DFT results

[DFT-r2SCAN] TaVSe5 [I4mm] (remark: another spin order may be lower): total magnetic moment = 0.87 μB per formula unit
[DFT-r2SCAN] Dy5P4S [I4/m] (remark: 4f moments left out): total magnetic moment = 0.00 μB per formula unit
[DFT-r2SCAN] Fe2CoPt5 [P4/mmm]: total magnetic moment = 10.68 μB per formula unit
[DFT-PBE] Fe3Ge [Fm-3m]: total magnetic moment = 5.46 μB per formula unit
[r2SCAN+rVV10] Cs2Al5F17 [Immm]: total magnetic moment = 0.00 μB per formula unit
[r2SCANh] BaMn2O4 [I41/a]: total magnetic moment = 0.00 μB per formula unit
[DFT-r2SCAN] CaPb2V2O7 [Cmc21]: total magnetic moment = 0.00 μB per formula unit
[DFT-r2SCAN] TlFePuO6 [P-31c]: total magnetic moment = 0.00 μB per formula unit